DFT results

| Compound | Method | Remark | Intrinsic Seebeck coefficient at 600 K with DOS scattering [μV K⁻¹] | Intrinsic Seebeck coefficient at 900 K with DOS scattering [μV K⁻¹] |
|---|---|---|---|---|
| half-Heusler AsIrTi | r²SCAN + spin-orbit coupling | The undoped crystal's own electrons and holes change the coefficient by 10 μV/K or more up to 10¹⁸ per cm³ at 900 K, and the second set's often at heavier doping and lower temperature too. Those values hang on the gap, and on giving electrons and holes the same relaxation time. r2SCAN usually makes a gap too narrow. HSE06 gives these bands a gap of 1.42 eV | -353 | -43 |